Calculated properties

| crystal | symmetry | theory | result |
|---|---|---|---|
| KEuW2O8 | C2/c | r²SCAN | Bader volume averaged over K sites 19.0 Å^3; Bader volume averaged over Eu sites 14.6 Å^3; Bader volume averaged over W sites 9.2 Å^3; Bader volume averaged over O sites 13.8 Å^3 |
| monoclinic C5H3AgBrNO3S | C2/c | r2SCAN+rVV10 | Bader volume averaged over Ag sites 19.1 Å^3; Bader volume averaged over C sites 10.1 Å^3; Bader volume averaged over O sites 15.6 Å^3; Bader volume averaged over N sites 13.1 Å^3; Bader volume averaged over H sites 5.4 Å^3; Bader volume averaged over S sites 5.0 Å^3 |
| hexagonal Ti6NiSb2 (titanium nickel antimonide) | P-62m | r²SCAN | Bader volume averaged over Ti sites 12.8 Å^3; Bader volume averaged over Ni sites 21.7 Å^3; Bader volume averaged over Sb sites 29.4 Å^3 |
| orthorhombic BiNSbSr4 | Cmcm | r2SCAN+rVV10 | Bader volume averaged over Sr sites 20.7 Å^3; Bader volume averaged over Bi sites 59.1 Å^3; Bader volume averaged over Sb sites 58.2 Å^3; Bader volume averaged over N sites 19.9 Å^3 |
| rhombohedral O24P6Sn5 | R-3 | r²SCAN | Bader volume averaged over Sn sites 11.7 Å^3; Bader volume averaged over P sites 2.7 Å^3; Bader volume averaged over O sites 15.8 Å^3 |
| orthorhombic YCoSi (yttrium cobalt silicide) | Pnma | r²SCAN | Bader volume averaged over Y sites 14.7 Å^3; Bader volume averaged over Co sites 15.9 Å^3; Bader volume averaged over Si sites 19.8 Å^3 |
| tetragonal intermetallic YNbPt6 | P4/mmm | r²SCAN | Bader volume averaged over Y sites 12.2 Å^3; Bader volume averaged over Nb sites 11.6 Å^3; Bader volume averaged over Pt sites 17.9 Å^3 |
| cubic HfS2 (hafnium sulfide) | Fd-3m | r²SCAN | Bader volume averaged over Hf sites 12.1 Å^3; Bader volume averaged over S sites 28.7 Å^3 |